Calculated properties

[r2SCAN] La2Pd5Ge (space group I4mm): V/N = 20.3 Å3/atom